- Sc6RuP2 in P-62m: PBEsol electronic density of states near the Fermi level (within about 0.2 eV) 1.150 states/eV per atom, Voigt–Reuss–Hill shear modulus 44.22 GPa, polycrystalline Young's modulus (Hill) 115.1 GPa, C11 148.0 GPa, C12 87.84 GPa, C13 67.02 GPa
- Ti2CrIr in No. 225, (110) surface, 8.6-Å-thick slab: r2SCAN electronic density of states near the Fermi level (within about 0.2 eV) 0.723 states/eV per atom, spin polarization near the Fermi level -44.79 %, largest single-site spin moment (m_max) 3.619 μ_B
- TiSnPtTe6 in No. 8, biaxially strained by -1.2% in the (010) plane: rev-vdW-DF2 electronic density of states near the Fermi level (within about 0.2 eV) 0.389 states/eV per atom, strain energy 1.201 meV atom⁻¹, average in-plane stress (tensile positive) -0.691 GPa
- V5Ni in No. 10, biaxially strained by +1.5% in the (001) plane: HSE06 electronic density of states near the Fermi level (within about 0.2 eV) 0.840 states/eV per atom, strain energy 3.075 meV atom⁻¹, average in-plane stress (tensile positive) 2.237 GPa
- Ti2CuAl3 in P3m1: r2SCAN electronic density of states near the Fermi level (within about 0.2 eV) 0.598 states/eV per atom
- Au4Ge in No. 121, fixed Au4Si cell: HSE06 electronic density of states near the Fermi level (within about 0.2 eV) 0.092 states/eV per atom
- RePd2 in No. 63: r2SCAN electronic density of states near the Fermi level (within about 0.2 eV) 0.677 states/eV per atom
- Ti4W in R-3m: HSE06 electronic density of states near the Fermi level (within about 0.2 eV) 0.706 states/eV per atom
- LiIr2CuO6 in No. 146, fixed LiIr2AgO6 cell: PBEsol electronic density of states near the Fermi level (within about 0.2 eV) 0.679 states/eV per atom
- Sn3Ge5 in No. 8, biaxially strained by +1% in the (001) plane: N12 electronic density of states near the Fermi level (within about 0.2 eV) 0.062 states/eV per atom
- MgCu2-type PuAl2: optB86b-vdW+SOC (remark: not the ground state; doubtful: the average over energy may be far from the value at the Fermi level itself, and can even change the other way) electronic density of states near the Fermi level (within about 0.2 eV) 1.882 states/eV per atom
- HfTiSe2Te2 in No. 156: rVV10 electronic density of states near the Fermi level (within about 0.2 eV) 0.368 states/eV per atom, Voigt–Reuss–Hill shear modulus 19.81 GPa, polycrystalline Young's modulus (Hill) 49.31 GPa, C11 84.86 GPa, C12 20.25 GPa, C13 13.41 GPa
- Zr3SSe3Te2 in No. 156, (0001)-plane biaxial strain: +2.4%, cell clamped out of plane: rev-vdW-DF2 electronic density of states near the Fermi level (within about 0.2 eV) 0.212 states/eV per atom, strain energy 10.47 meV atom⁻¹, average in-plane stress (tensile positive) 2.575 GPa
- Sc2NbAlC in No. 123, fixed Sc2ZrAlC cell: rev-vdW-DF2 electronic density of states near the Fermi level (within about 0.2 eV) 0.588 states/eV per atom
- Ta2Co3Cu in No. 166: HSE06 electronic density of states near the Fermi level (within about 0.2 eV) 0.340 states/eV per atom
- Hf3SiC in No. 63, biaxially strained by -0.8% in the (001) plane: mTASK electronic density of states near the Fermi level (within about 0.2 eV) 0.426 states/eV per atom